Simulation summary

DFT (r2SCAN) run on Ca2S4ScY in P2/m, monoclinic finished: distance between the nearest scandium and sulfur atoms = 2.68 Å, distance between the nearest yttrium and sulfur atoms = 2.74 Å, distance between the nearest calcium and sulfur atoms = 2.77 Å
r²SCAN+rVV10 run on C7H8N2O2 in Cc, monoclinic finished: average Bader volume of C = 9.6 Å^3, average Bader volume of H = 5.3 Å^3, average Bader volume of O = 16.2 Å^3, average Bader volume of N = 11.4 Å^3
r²SCAN+rVV10 run on CsTiPo2 in C2/c finished: electron DOS mass mde = 5.2 m₀, effective density of states at the conduction band edge at 300 K = 2.9e+20 cm⁻³, gap to the next-higher conduction band in the same spin channel = 0.27 eV, hole eff. mass = 8.9 m₀, valence-band density-of-states effective mass = 13 m₀, VB effective density of states at 300 K = 1.2e+21 cm⁻³
hybrid DFT (HSE06) run on C2Nb2Ti in C2/c, monoclinic, Ag_Ti center, site fraction 1/6 finished: energy of substitution = 4.6 eV
DD-RSH-CAM run on B5Bi3O12 in Pnma, orthorhombic, Cl_O center, crystallographic site 4c, frac. coords. [0.34, 0.25, 0.15] finished: transition level (1+/1−) above Ev = 4.65 eV, transition level (1+/1−) below Ec = 1.26 eV
r²SCAN+rVV10 run on CsKTcI6 in P312 finished: magnetic moment per atom = 0.0 μB/atom
DFT (r2SCAN) run on TmAcWO6 in P312 (remark: 4f levels left out) finished: calculated smallest direct band-gap energy Eg,dir = 3.66 eV, calculated energy gap including spin-orbit interaction = 3.53 eV, calculated SOC-corrected minimum direct gap = 3.53 eV
DFT (r2SCAN) run on InS6Y3 in Pnnm, orthorhombic, evaluated at temperature T = 600 K finished: a-axis phonon thermal conductivity κph = 0.73 W/(m K), LTC along the b-axis = 0.79 W/(m K), phonon thermal conductivity parallel to c = 1.4 W/(m K)